Simulation summary

| formula | space group | theory | result |
|---|---|---|---|
| Sr2YBiO6 | P21/c | r²SCAN+rVV10 | unit cell volume (Z = 2) 294.0 Å³; volume per atom 14.70 Å³ |
| MnZn3Te4 | P-42m | HSE06 | unit cell volume 239.2 Å³; number of atoms in the cell 8 |
| Ag3As | P63/mmc | PBEsol | unit cell volume 145.2 Å³; number of formula units Z 2 |
| CaCdSn | P63mc | MACE-MPA-0 (machine-learned potential) | unit cell volume (Z = 2) 160.1 Å³ |
| Ag2ZnSiS2Te2 | Fmm2 | rev-vdW-DF2 | unit cell volume (32 atoms) 826.3 Å³; volume per atom 25.82 Å³ |
| SiO2 | P6222 | PBE | unit cell volume 125.7 Å³; number of atoms in the cell 9 |
| SrPd2Ga2 | I4/mmm | r2SCAN | unit cell volume 201.5 Å³; number of atoms in the cell 10; volume per atom 20.15 Å³ |
| ZrTiN2 | P4/mmm | PET-OMAD-S (machine-learned potential) | unit cell volume 42.61 Å³; number of atoms in the cell 4 |
| NaLuAs2O7 | C2 | PBEsol | unit cell volume (Z = 2) 308.0 Å³ |
| Ir2Pd2CoNi3Si4 | Fmm2 | r²SCAN+rVV10 | unit cell volume (Z = 4) 587.0 Å³ |
| Mg2Mo4NiRh5 | I4/mmm | PBEsol | unit cell volume 341.2 Å³; number of formula units Z 2 |
| WMo3S4Se2Te2 | P3m1 | r²SCAN+D3(BJ) | unit cell volume 242.7 Å³; number of formula units Z 1 |